YRhPd4 in Cmmm, orthorhombic
functional: r2SCAN
unit cell volume: 209.4 Å³
number of formula units Z: 2

FeMn3Te4 in C2/m, monoclinic
functional: MACE-MPA-0 (machine-learned potential)
unit cell volume: 359.5 Å³
number of atoms in the cell: 16
volume per atom: 22.47 Å³

Pd in R-3m
functional: PET-OMat-S (machine-learned potential)
unit cell volume (hexagonal axes): 138.3 Å³
number of atoms in the cell: 9
volume per atom: 15.36 Å³

TiNb2NiSi4 in Pm
functional: r2SCAN
unit cell volume (Z = 1): 117.2 Å³

Sr2ZnCoO4 in Pmc21, orthorhombic
functional: r²SCAN+U
unit cell volume: 219.8 Å³
number of formula units Z: 2
volume per atom: 13.74 Å³

Nb3Zn in Pm-3m, cubic
functional: LDA
unit cell volume: 64.60 Å³
number of atoms in the cell: 4

LiPtBi2 in P-3m1, trigonal
functional: r2SCAN
unit cell volume (4 atoms): 93.16 Å³
volume per atom: 23.29 Å³

BaIrZn in P4/nmm, tetragonal
functional: r2SCAN
unit cell volume: 143.2 Å³
number of atoms in the cell: 6

Cr8Sn in I4/mmm
functional: PBEsol
unit cell volume: 218.4 Å³
number of atoms in the cell: 18

YScN2 in C2/m, monoclinic
functional: PBEsol
unit cell volume (16 atoms): 204.6 Å³

In4Ga4Se6TeS in Amm2
functional: PET-OMAD-S (machine-learned potential)
unit cell volume: 796.1 Å³
number of atoms in the cell: 32

hexagonal CsMnF3 in P63/mmc
functional: r2SCAN
unit cell volume (Z = 6): 506.1 Å³

MgBe3TiB3P3O18 in P31c, trigonal
functional: HSE06
unit cell volume (58 atoms): 609.0 Å³

CsLi17Nb18O36 in P-3, trigonal
functional: r2SCAN
unit cell volume (Z = 1): 738.7 Å³

PdZn in Pmmn, orthorhombic
functional: vdW-DF-cx
unit cell volume (Z = 2): 56.01 Å³
volume per atom: 14.00 Å³

Hf3PtCu2Zn3 in P-62m, hexagonal
functional: TM
unit cell volume: 142.7 Å³
number of atoms in the cell: 9

HfPdCuGe2 in I-4m2, tetragonal
functional: HSE12s+SOC
unit cell volume: 159.7 Å³
number of atoms in the cell: 10

GaAl3N2P2 in P3m1, trigonal
functional: PBEsol
unit cell volume: 122.1 Å³
number of formula units Z: 1

NaScS2 in R-3m, rhombohedral
functional: r²SCAN+rVV10
unit cell volume (hexagonal axes): 238.0 Å³
number of formula units Z: 3
volume per atom: 19.83 Å³

ZnSnSeTe in P-6m2, hexagonal
functional: LDA
unit cell volume: 246.7 Å³
number of formula units Z: 2
volume per atom: 30.84 Å³

InB3P3As in Cm, monoclinic
functional: r2SCAN
unit cell volume (16 atoms): 246.6 Å³
volume per atom: 15.41 Å³

CdZn2HgSeTe3 in Cm, monoclinic
functional: LDA
unit cell volume: 462.4 Å³
number of formula units Z: 2

HgTe in F-43m, cubic
functional: N12-SX
unit cell volume (8 atoms): 283.8 Å³
volume per atom: 35.47 Å³

La3Al2In4 in C2/m, monoclinic
functional: PET-OMAD-S (machine-learned potential)
unit cell volume: 467.1 Å³
number of atoms in the cell: 18